DFT results

- CaMg in Pm-3m: BEEF-vdW unit cell volume 63.16 Å³, number of formula units Z 1, volume per atom 31.58 Å³
- WMoSi3C5 in #8: r2SCAN meta-GGA unit cell volume 230.3 Å³, number of formula units Z 2
- Sn2MgO3 in #148: r2SCAN meta-GGA unit cell volume (hexagonal axes, 36 atoms) 716.0 Å³
- VAl2Se4 in #164: r²SCAN+rVV10 unit cell volume 163.4 Å³, number of atoms in the cell 7
- titanium dioxide (TiO2) in #154: PET-OMat-S+D3(BJ) (machine-learned potential) unit cell volume (Z = 3) 155.3 Å³
- rubidium-intercalated graphite (RbC8): BEEF-vdW unit cell volume 1004 Å³, number of atoms in the cell 72
- Ta2SrSb2O9 in #155: r2SCAN meta-GGA unit cell volume (hexagonal axes, Z = 3) 695.9 Å³
- TiZr2O in #15: HSE06 hybrid DFT unit cell volume 262.5 Å³, number of formula units Z 4
- Pd2TiTaSi4 in #6: MACE-MPA-0 (machine-learned potential) unit cell volume 118.7 Å³, number of atoms in the cell 8
- PdPtSe4 in #14: optB88-vdW unit cell volume 278.8 Å³, number of formula units Z 2
- GaCuPdIr in #216: optPBE-vdW unit cell volume (Z = 4) 224.8 Å³
- HgBe3Te3S in #160: r2SCAN meta-GGA unit cell volume (hexagonal axes) 559.3 Å³, number of formula units Z 3